Calculated properties

Formula; Symmetry; Case; Method; Remark; Result
β-V₂O₅; -; S substitutional on O (S_O), Wyck. 2e, frac. coords [0.68, 0.25, 0.0]; r²SCAN+rVV10 with HSE06 band edges; further charges may be stable; "(4+/2+) defect level above the top of the valence band 2.08 eV; (4+/2+) defect level below the bottom of the conduction band 0.81 eV; (2+/1+) defect level above the top of the valence band 2.19 eV; (2+/1+) defect level below the bottom of the conduction band 0.70 eV; (1+/0) defect level above the top of the valence band 2.36 eV; (1+/0) defect level below the bottom of the conduction band 0.53 eV"
Mg2Zn3SeS4; I-4m2; F on S's site, site 4f at 0 0.5 0.64; r²SCAN with HSE06 band edges; -; "(1+/1−) defect level above the top of the valence band 2.80 eV; (1+/1−) defect level below the bottom of the conduction band 0.73 eV"
chalcopyrite CuGaSe₂; -; Ga on the Cu site (Ga_Cu); hybrid DFT (HSE06); further charges may be stable; "(2+/0) defect level above the top of the valence band 1.15 eV; (2+/0) defect level below the bottom of the conduction band 0.27 eV"
B4 ZnO; -; vacancy–vacancy defect pair (v_Zn–v_Zn); DFT (r2SCAN); v_Zn–v_Zn(-4) may not be converged; (3−/4−) defect level above the top of the valence band 1.47 eV
MgSc₂Se₄ spinel; -; native Se interstitial (Seᵢ); r²SCAN with HSE06 band edges; -; "(2+/1+) defect level above the top of the valence band 0.13 eV; (2+/1+) defect level below the bottom of the conduction band 1.90 eV; (1+/0) defect level above the top of the valence band 0.23 eV; (1+/0) defect level below the bottom of the conduction band 1.81 eV"
Ba3CaSi2; Ibam; interstitial Ba; DD-RSH-CAM; further charges may be stable; "(2+/1+) defect level above the top of the valence band 0.23 eV; (2+/1+) defect level below the bottom of the conduction band 0.00 eV; (1+/0) defect level above the top of the valence band 0.23 eV; (1+/0) defect level below the bottom of the conduction band 0.00 eV"
LaCuS₂; P2₁/c; native Cu interstitial (Cuᵢ); r²SCAN with HSE06 band edges; -; "(1+/1−) defect level above the top of the valence band 2.04 eV; (1+/1−) defect level below the bottom of the conduction band 0.15 eV"
Hf₃ZrO₈; P-1; Al substitutional on Zr (Al_Zr); DD-RSH-CAM; -; "(1+/0) defect level above the top of the valence band 1.64 eV; (1+/0) defect level below the bottom of the conduction band 4.94 eV; (0/1−) defect level above the top of the valence band 1.88 eV; (0/1−) defect level below the bottom of the conduction band 4.70 eV"